Computed values

r²SCAN run on BaAlBO4 (P31c) finished: calculated density = 4.47 g/cc, energy above the convex hull of competing phases = 27 meV/atom, E_coh = 6.40 eV/atom
r²SCAN run on NaCa2Pd3As3 (P-6m2) finished: calculated density = 5.70 g/cc, E_coh = 3.74 eV/atom, D(E_F) = 0.42 per eV per atom
r²SCAN run on La2RuSiAs (P4/nmm) finished: calculated density = 6.27 g/cc, energy above the convex hull of competing phases = 21 meV/atom, E_coh = 5.56 eV/atom, D(E_F) = 0.73 per eV per atom
GGA-PBE run on Ti2NbGa (F-43m) finished: calculated density = 6.38 g/cc, energy above the convex hull of competing phases = 211 meV/atom, E_coh = 5.16 eV/atom, D(E_F) = 0.94 per eV per atom
r²SCAN+rVV10 run on As4Te3S3 (Pc) finished: calculated density = 4.77 g/cc, energy above the convex hull of competing phases = 16 meV/atom, E_coh = 2.98 eV/atom
r²SCAN run on K2B12H12 (Ama2), spin-restricted finished: calculated density = 1.31 g/cc, E_coh = 4.40 eV/atom
GGA-PBEsol run on half-Heusler ScNiSb (F-43m), +2.25% biaxial strain in the (001) plane finished: calculated density = 6.593 g/cc, mean nearest-neighbor separation = 2.642 Å, distance from nickel to the closest atom in its first coordination shell = 2.642 Å, d_max from Ni to its first coordination shell = 2.642 Å, ε_zz (z normal to the (001) plane) = -1.225 %
GGA-PBE run on LiYGa (P-62m) finished: calculated density = 4.27 g/cc, E_coh = 3.23 eV/atom, D(E_F) = 0.88 per eV per atom
r²SCAN+rVV10 run on AgIn3Sb2Te2 (Cm) finished: calculated density = 5.77 g/cc, energy above the convex hull of competing phases = 34 meV/atom, E_coh = 2.95 eV/atom
r²SCAN+U run on CsV2O5 (Pna21) finished: calculated density = 4.17 g/cc, energy above the convex hull of competing phases = 21 meV/atom [measured: CsV2O5 (monoclinic, P21/c): density 3.87 g/cm³]
r²SCAN run on Mg3Ir5B2 (P4/mbm) finished: calculated density = 13.29 g/cc, E_coh = 5.80 eV/atom, D(E_F) = 0.289 per eV per atom
r²SCAN run on CaCdN (P4/nmm) finished: calculated density = 5.25 g/cc, energy above the convex hull of competing phases = 42 meV/atom, E_coh = 3.18 eV/atom, D(E_F) = 0.42 per eV per atom
r²SCAN+rVV10 run on La3Cu3As4 (I-43d) finished: calculated density = 7.26 g/cc, energy above the convex hull of competing phases = 95 meV/atom, E_coh = 4.78 eV/atom
r²SCAN+U+rVV10 run on Tl3V2Br9 (P-3m1) finished: calculated density = 5.86 g/cc, energy above the convex hull of competing phases = 34 meV/atom
GGA-PBEsol run on AuLi (P63/mmc) finished: calculated density = 9.377 g/cc, mean nearest-neighbor separation = 2.644 Å, length of lattice vector a = 3.953 Å, c lattice constant = 5.338 Å, mean Li-site bond distance (CN = 6) = 2.644 Å
GGA-PBE run on V2(BO3)(CO3) (R32) finished: calculated density = 3.84 g/cc, energy above the convex hull of competing phases = 204 meV/atom, E_coh = 6.28 eV/atom, D(E_F) = 0.41 per eV per atom
GGA-PBEsol run on Ca2YTaF12 (C222) finished: calculated density = 4.627 g/cc, mean nearest-neighbor separation = 2.082 Å, length of lattice vector a = 7.501 Å, cell length b = 10.65 Å, c lattice constant = 5.194 Å, mean Ca-site bond distance (CN = 10) = 2.562 Å
r²SCAN run on Ba2Rh3In (R-3m) finished: calculated density = 8.78 g/cc, E_coh = 4.13 eV/atom, D(E_F) = 0.389 per eV per atom
r²SCAN+rVV10 run on K2CuNbS4 (Fddd) finished: calculated density = 2.94 g/cc, energy above the convex hull of competing phases = -5 meV/atom, E_coh = 4.36 eV/atom
r²SCAN run on PtSnSe (R3) finished: calculated density = 10.35 g/cc, energy above the convex hull of competing phases = -103 meV/atom, E_coh = 4.46 eV/atom
r²SCAN run on Zr3FeAl3Si2 (P-62m) finished: calculated density = 5.21 g/cc, E_coh = 5.29 eV/atom, D(E_F) = 0.553 per eV per atom
r²SCAN run on antiperovskite Y3SnC finished: calculated density = 5.66 g/cc, D(E_F) = 0.44 per eV per atom
vdW-DF3-opt2 run on ZrSnTe (P4/nmm) finished: calculated density = 7.72 g/cc, energy above the convex hull of competing phases = -55 meV/atom, D(E_F) = 0.24 per eV per atom [measured: density 7.826 g/cm³ (tetragonal, calculated from X-ray cell)]
r²SCAN+U run on LiMgVF7 (C2221) finished: calculated density = 3.25 g/cc, energy above the convex hull of competing phases = 38 meV/atom
r²SCAN+rVV10 run on In3SbTe2 (P-3m1) finished: calculated density = 6.91 g/cc, energy above the convex hull of competing phases = 51 meV/atom, E_coh = 2.91 eV/atom, D(E_F) = 0.28 per eV per atom
r²SCAN run on URh2Si2 (I4/mmm) finished: calculated density = 10.11 g/cc, E_coh = 6.11 eV/atom, D(E_F) = 0.57 per eV per atom
r²SCAN run on Ag2NiO2 (P-3m1) finished: calculated density = 8.14 g/cc, energy above the convex hull of competing phases = 12 meV/atom, E_coh = 3.85 eV/atom, D(E_F) = 0.37 per eV per atom
r²SCAN run on BeCo2O4 (Fd-3m) finished: calculated density = 5.62 g/cc, energy above the convex hull of competing phases = 11 meV/atom, E_coh = 5.30 eV/atom
vdW-DF-cx run on AgBr (P4/nmm) finished: calculated density = 6.21 g/cc, energy above the convex hull of competing phases = 48 meV/atom, D(E_F) = 0.02 per eV per atom [measured: AgBr (NaCl structure, Fm-3m): density 6.5 g/cm³]
r²SCAN run on EuMg3SiN4 (I41/a) finished: calculated density = 4.59 g/cc, energy above the convex hull of competing phases = -10 meV/atom, E_coh = 4.64 eV/atom
r²SCAN run on CaV2O5 (Pmmn) finished: calculated density = 3.70 g/cc, energy above the convex hull of competing phases = -13 meV/atom, E_coh = 6.12 eV/atom
r²SCAN+rVV10 run on Tl2SeCl2F4 (I4/mmm) finished: calculated density = 4.92 g/cc, energy above the convex hull of competing phases = 75 meV/atom, E_coh = 3.01 eV/atom